DFT results

DFT (r2SCAN) gives a neutral V$_\text{Ba}$ center in BaHf(PO$_{4}$)$_{2}$ (C2/m) (Ba-rich conditions) a defect formation enthalpy ΔH$_{f}$ of 12.01 eV. MACE-MPA-0 (machine-learned potential) predicts that a neutral V$_\text{O}$ center (site 9 of 9) in YZr$_{4}$O$_{9}$ (P1) (28-atom simulation cell, with respect to the elemental phases) has a defect formation enthalpy ΔH$_{f}$ of 6.95 eV. DFT (r2SCAN) predicts that a neutral V$_\text{Ce}$ center in CeNiGa$_{6}$ (P4/mmm) (32-atom simulation cell, with respect to the elemental phases) (remark: doubtful: it includes the strain energy of another functional's geometry) has a defect formation enthalpy ΔH$_{f}$ of 3.22 eV. AM05 predicts that a neutral S$_\text{Na}$ center in Na$_{2}$NbVS$_{4}$ (P$\bar{6}$m2) (32-atom simulation cell, with respect to the elemental phases) (remark: doubtful: it includes the strain energy of another functional's geometry) has a defect formation enthalpy ΔH$_{f}$ of 2.01 eV. HSE06+D3(BJ) predicts that a neutral Se vacancy in Nb2Pt3S8Se2 (P-3m1) (45-atom cell, from the pure elements) (remark: doubtful: it includes the strain energy of another functional's geometry) has a defect formation enthalpy ΔH$_{f}$ of 1.79 eV. r2SCAN+rVV10 predicts that a neutral B$_\text{i}$ center in HfCoAl$_{2}$ (P4/mmm) (32-atom simulation cell, with respect to the elemental phases) (remark: doubtful: it includes the strain energy of another functional's geometry) has a defect formation enthalpy ΔH$_{f}$ of 0.43 eV. r2SCAN+D3(BJ) predicts that a neutral V$_\text{Ga}$ center (site 3 of 3) in Ga$_{6}$PAs$_{5}$ (P31m) (36-atom simulation cell, with respect to the elemental phases) (remark: doubtful) has a defect formation enthalpy ΔH$_{f}$ of 3.58 eV. hybrid DFT (HSE06) gives a neutral V$_\text{Ge}$ center (site 4 of 8) in SnGe$_{2}$ (Pmm2) (in the tin-rich limit, using a cell of 24 atoms) (remark: doubtful: it includes the strain energy of another functional's geometry) a defect formation enthalpy ΔH$_{f}$ of 2.59 eV. r2SCAN+D3(BJ) predicts that a neutral V$_\text{C}$ center in Ti$_{3}$C$_{2}$As (P6$_{3}$/mmc) (48-atom simulation cell, with respect to the elemental phases) (remark: doubtful: it includes the strain energy of another functional's geometry) has a defect formation enthalpy ΔH$_{f}$ of 2.47 eV. r2SCAN+U predicts that a neutral O vacancy in SrCo2(AsO4)2 (P-1) (O-rich) has a defect formation enthalpy ΔH$_{f}$ of 2.46 eV. DFT (r2SCAN) gives a neutral In vacancy in CeAu2In (Fm-3m) (In-rich) a defect formation enthalpy ΔH$_{f}$ of 1.78 eV. r2SCAN+U predicts that a neutral V$_\text{O}$ center in beta-bismuth ferrite (O-rich conditions) has a defect formation enthalpy ΔH$_{f}$ of 3.58 eV. DFT (r2SCAN) predicts that a neutral V$_\text{O}$ center in pyrochlore yttrium ruthenate (O-rich conditions) has a defect formation enthalpy ΔH$_{f}$ of 4.10 eV. DFT (r2SCAN) gives a neutral V$_\text{Li}$ center in Li$_{2}$O$_{2}$ (lithium peroxide) (C2/m) (Li-rich conditions) a defect formation enthalpy ΔH$_{f}$ of 3.99 eV. DFT (r2SCAN) predicts that a neutral V$_\text{Al}$ center in Zr$_{5}$AlPb$_{2}$ (I4/mcm) (Al-rich conditions) has a defect formation enthalpy ΔH$_{f}$ of 3.69 eV. PET-OMat-S (machine-learned potential) gives a neutral Y$_\text{i}$ center in Y$_{3}$NiIn$_{3}$Si$_{2}$ (P31m) (27-atom simulation cell, with respect to the elemental phases) a defect formation enthalpy ΔH$_{f}$ of 4.37 eV.